Computed values

Within r2SCAN+rVV10, SiBAlCaO$_x$N$_y$ glass (Si:B:Al:Ca = 36:26:24:14, O:N = 70:30) (remark: a learned potential made the glass) is found to have a mean bond distance of 1.829 angstrom and a formation energy of -2.405 eV per atom.